DFT results

LaLi5 (space group F-43m) by r2SCAN+SOC (remark: doubtful: the average over energy may be far from the value at the Fermi level itself, and can even change the other way) -> DOS near E<sub>F</sub> (about ±0.2 eV) 0.575 states/eV per atom